{"formula": "L12 PdNi3", "xc": "LDA", "magnetic moment [μB per formula unit]": 2.19}
{"formula": "MnGaAl2", "sg": "I4/mmm", "xc": "LDA", "remark": "other calculations of this phase find no net moment", "net magnetic moment per f.u. [Bohr magnetons]": 1.63}
{"formula": "K2W6Se3S3", "sg": "P-3", "xc": "r²SCAN+rVV10", "magnetic moment per formula unit [μB]": 0.00}
{"formula": "Ni2Fe3", "sg": "I4/mmm, #139", "xc": "PBEsol", "total spin moment per formula unit [μB]": 8.57}
{"formula": "Pt2CoFe3", "sg": "P2/m, #10", "xc": "r2SCAN", "remark": "another spin order may be lower", "magnetic moment per formula unit [μB]": 11.51}
{"formula": "NiCoSi", "sg": "Pnma, #62", "xc": "r2SCAN", "total spin moment [μB per formula unit]": 0.57}
{"formula": "Ga4CoSc5", "sg": "P4/mmm, #123", "xc": "SCAN", "magnetic moment [μB per formula unit]": 0.60}
{"formula": "RuNF2", "sg": "Pmma", "xc": "r²SCAN+rVV10", "total spin moment [μB per formula unit]": 0.00}
{"formula": "Cu3I2Cl", "sg": "P21/c, #14", "xc": "r²SCAN+rVV10", "net magnetic moment per f.u. [Bohr magnetons]": 0.00}
{"formula": "trigonal Bi2MnSe4", "xc": "LDA (VWN)+U", "remark": "other calculations of this phase find no net moment", "total magnetic moment [μB per formula unit]": 5.00}
{"formula": "Ni6FeSb", "sg": "P-6m2, #187", "xc": "r2SCAN", "total magnetic moment per formula unit [μB]": 5.86}
{"formula": "Fe3Ge", "sg": "Fm-3m", "xc": "PBEsol", "magnetic moment [μB/formula unit]": 5.10}